NaNdO2 (space group R-3m); DFT (r2SCAN) (remark: 4f moments left out); total magnetic moment: 0.00 μB per formula unit
barium tetragermanate-type BaSi₄O₉ (space group No. 150); hybrid DFT (HSE06); total magnetic moment: 0.00 μB per formula unit
Zr3TaPb2C3 (space group P3m1); DFT (r2SCAN); total magnetic moment: 0.00 μB per formula unit
Ni₁₂LaB₆ (space group No. 36); optB88-vdW; total magnetic moment: 0.00 μB per formula unit
TiO2 (space group Pmmn); r2SCAN+U+rVV10; total magnetic moment: 0.00 μB per formula unit
Al₃FeHf₃Si₂ (space group No. 189); DFT (r2SCAN); total magnetic moment: 0.00 μB per formula unit
AlB2-type CrB2 (space group P6/mmm); DFT (PBE) (remark: in its own antiferromagnetic order); total magnetic moment: 0.00 μB per formula unit
C4H10Cl2CuN2O4 (space group C2/c); r2SCAN+rVV10; total magnetic moment: 0.00 μB per formula unit
GeAs (space group No. 12); r2SCANh; total magnetic moment: 0.00 μB per formula unit
defect chalcopyrite Ga₂MnS₄; rVV10+U (remark: other calculations of this phase find no net moment); total magnetic moment: 5.00 μB per formula unit
TiBiFe2O6 (space group R3); DFT (PBEsol); total magnetic moment: 0.18 μB per formula unit
Ga₃ScO₆ (space group No. 2); hybrid DFT (HSE06); total magnetic moment: 0.00 μB per formula unit
Ba3Fe3NbSi2O14 (space group P321); hybrid DFT (HSE06) (remark: the magnetic order is undecided); total magnetic moment: 5.00 μB per formula unit
AgTlS (space group No. 63); r2SCAN+rVV10; total magnetic moment: 0.00 μB per formula unit
Pd3Au7 (space group C2/m); DFT (r2SCAN); total magnetic moment: 0.00 μB per formula unit
Ir₂FeCr₅N₂ (space group No. 139); DFT (PBEsol) (remark: doubtful: two programs disagree under PBEsol; another spin order may be lower); total magnetic moment: 0.64 μB per formula unit
MgSr₂Br₆ (space group No. 14); DFT (r2SCAN); total magnetic moment: 0.00 μB per formula unit
Mn₃LiO₆ (space group No. 12); DFT (PBEsol) (remark: other calculations of this phase find no net moment); total magnetic moment: 10.0 μB per formula unit
MoCeO₄Cl (space group No. 7); r2SCAN+U; total magnetic moment: 1.00 μB per formula unit
Ga₅ZnGe₂N₈ (space group No. 111); DFT (r2SCAN); total magnetic moment: 0.00 μB per formula unit
Fe₉LaGe₄ (space group No. 140); DFT (PBE); total magnetic moment: 17.40 μB per formula unit
GeSi₃ (space group No. 122); DFT (r2SCAN); total magnetic moment: 0.00 μB per formula unit
Sc₂S₃ (space group No. 12); hybrid DFT (HSE06); total magnetic moment: 0.00 μB per formula unit
CrBa₂N₃ (space group No. 2); DFT (r2SCAN); total magnetic moment: 0.00 μB per formula unit